{"formula": "a-CaO/Ge7Sn stack", "xc": "r2SCAN with hybrid band edges", "remark": "a learned potential made the glass; this method failed its lab check", "electron barrier height [eV]": 2.473, "hole barrier height [eV]": 2.276}
{"formula": "NiSi(111)/RbO(011) interface", "xc": "r2SCAN+rVV10 with HSE06 band edges", "remark": "this method failed a lab check: a barrier's change between two metals on one substrate", "electron barrier height [eV]": 2.59, "hole barrier height [eV]": 0.91}
{"formula": "Pd(001)/GaAs(001) interface with Sb on the As site", "case": "areal density 1.56 × 10¹⁴ cm⁻²", "xc": "DFT-HSE06", "remark": "an idealized interface; the same calculation in r2SCAN failed its lab check on Si and Ge", "ΦBn [eV]": 0.81, "valence-band Schottky barrier [eV]": 0.54}
{"formula": "TaRu/GaN(000-1) Schottky contact", "xc": "r2SCAN with HSE06 band edges", "remark": "this method failed its lab check", "electron barrier height [eV]": 0.40, "hole barrier height [eV]": 2.75}
{"formula": "Pd2B(010)/SnO2(100) interface", "xc": "r2SCAN+rVV10 with HSE06 band edges", "remark": "this method failed a lab check: a barrier's change between two metals on one substrate", "electron barrier height [eV]": -0.0548, "hole barrier height [eV]": 2.91}
{"formula": "P63/mmc WB2(0001) on P63/mmc InGaO3(0001)", "xc": "r2SCAN+rVV10 with HSE06 band edges", "remark": "this method failed a lab check: a barrier's change between two metals on one substrate", "electron barrier height [eV]": -0.18, "hole barrier height [eV]": 3.48}
{"formula": "Ru5Si3(010)/Sr4P2O(110) interface", "xc": "r2SCAN+rVV10 with HSE06 band edges", "remark": "this method failed a lab check: a barrier's change between two metals on one substrate", "electron barrier height [eV]": 0.888, "hole barrier height [eV]": 1.02}
{"formula": "Sb(0001)/GeS(100) interface", "xc": "r2SCAN+rVV10 with HSE06 band edges", "remark": "this method failed a lab check: a barrier's change between two metals on one substrate", "electron barrier height [eV]": 0.855, "hole barrier height [eV]": 0.834}